compound	space group	functional	cell volume per atom [Å³/atom]
cubic Ce3Pt3Bi4	No. 220	r²SCAN+rVV10	24.7
orthorhombic CeNiSi2	No. 63	DFT (r2SCAN)	16.9